Crystal; Symmetry; System; Method; Remark; Result
ε-TiO; -; +1.5% equibiaxial strain in (0001), other strain components zero; r2SCAN meta-GGA; doubtful; energy relative to the unstrained cell 7.838 meV/atom
Ca2Cu2PAs; No. 187; uniaxial [1-100] strain of -0.8%; MACE-MPA-0 (machine-learned potential); -; "energy relative to the unstrained cell 0.504 meV/atom; uniaxial stress, positive in tension -1.036 GPa"
ZrTa6C7; No. 12; ε_biax = +2% in the (001) plane; PET-MAD-S 1.6 (machine-learned potential); -; "energy relative to the unstrained cell 12.71 meV/atom; mean in-plane stress, positive in tension 8.962 GPa"
InGa2Al3N6; No. 156; ε_biax = -0.75% in the (0001) plane; DFT (PBEsol); -; "energy relative to the unstrained cell 1.688 meV/atom; mean in-plane stress, positive in tension -2.996 GPa"
Cd3STe2; Imm2; -3% biaxial strain in the (001) plane; WC; -; "energy relative to the unstrained cell 6.930 meV/atom; mean in-plane stress, positive in tension -1.269 GPa"
TaV7; No. 139; [001]–[100] shear strain: +3%; SevenNet-l3i5 (machine-learned potential); -; "energy relative to the unstrained cell 1.574 meV/atom; shear stress 1.194 GPa"
Pd2Co3Pt2Ni; No. 119; ε_biax = +0.75% in the (100) plane; r2SCAN meta-GGA; doubtful; energy relative to the unstrained cell 1.080 meV/atom
Sn3PtS7Te; No. 160; under uniaxial strain of +3% in the [0001] direction, other dimensions fixed; MACE-MPA-0 (machine-learned potential); -; "energy relative to the unstrained cell 6.088 meV/atom; uniaxial stress, positive in tension 2.574 GPa"
β-Al2TiO5; Cmcm; -2% uniaxial strain along [001]; vdW-DF3-opt2; -; "energy relative to the unstrained cell 3.211 meV/atom; uniaxial stress, positive in tension -5.042 GPa"
CsYIn2I4Br2; No. 1; uniaxial [001] strain of -1%; DFT-LDA; -; "energy relative to the unstrained cell 0.166 meV/atom; uniaxial stress, positive in tension -0.054 GPa"
Cd4HgSSe4; No. 160; ε_biax = +1.6% in the (0001) plane; r2SCAN meta-GGA; -; "energy relative to the unstrained cell 3.849 meV/atom; mean in-plane stress, positive in tension 1.353 GPa"
AlB2PAs2; Imm2; +3.6% uniaxial strain along [010], other dimensions held; PET-OMat-S (machine-learned potential); -; "energy relative to the unstrained cell 14.15 meV/atom; uniaxial stress, positive in tension 7.571 GPa"
chalcopyrite ZnSnAs2; I-42d; -1.5% biaxial strain in the (001) plane; r2SCAN meta-GGA; -; "energy relative to the unstrained cell 3.693 meV/atom; mean in-plane stress, positive in tension -1.537 GPa"
In2Ga2S5Se; No. 5; uniaxial [100] strain of -3%; r2SCAN meta-GGA; -; "energy relative to the unstrained cell 5.373 meV/atom; uniaxial stress, positive in tension -2.846 GPa"
InSc3N4; No. 160; ε_biax = +1.2% in the (0001) plane; SevenNet-l3i5 (machine-learned potential); -; "energy relative to the unstrained cell 3.230 meV/atom; mean in-plane stress, positive in tension 2.824 GPa"
CdHg3S2Te2; R3m; -1% uniaxial strain along [1-100]; MS-PBEl; -; "energy relative to the unstrained cell 0.330 meV/atom; uniaxial stress, positive in tension -0.355 GPa"
In6NSb2PAs2; No. 8; ε_biax = -1.2% in the (001) plane; HSE06 hybrid DFT; -; "energy relative to the unstrained cell 2.451 meV/atom; mean in-plane stress, positive in tension -1.159 GPa"
AgCuCdSiTe4; No. 82; ε_biax = -1% in the (110) plane; r2SCAN meta-GGA; -; "energy relative to the unstrained cell 1.524 meV/atom; mean in-plane stress, positive in tension -0.827 GPa"
perovskite KTaO3; -; under uniaxial strain of +2% in the [111] direction, other dimensions fixed; DFT-LDA; -; "energy relative to the unstrained cell 4.843 meV/atom; uniaxial stress, positive in tension 6.811 GPa"
ilmenite-type ZnSiO3; R-3; +3.6% uniaxial strain along [0001], other dimensions held; rigid-ion Morse (force field); -; "energy relative to the unstrained cell 12.89 meV/atom; uniaxial stress, positive in tension 12.19 GPa"
RhNi2Cu2Al5; No. 99; ε_biax = -1% in the (001) plane; r2SCAN+SOC; doubtful; energy relative to the unstrained cell 1.389 meV/atom
CoNiP; No. 129; ε_biax = -1.5% in the (100) plane; WC; -; "energy relative to the unstrained cell 5.572 meV/atom; mean in-plane stress, positive in tension -5.608 GPa"
Hf2SnSe6; No. 164; ε_biax = +1.5% in the (0001) plane; PET-MAD-S 1.6+D3(BJ) (machine-learned potential); -; "energy relative to the unstrained cell 4.640 meV/atom; mean in-plane stress, positive in tension 1.875 GPa"
Ta8AlGaGe2; No. 89; ε_biax = +1.2% in the (001) plane; DFT (PBEsol); doubtful; energy relative to the unstrained cell 5.531 meV/atom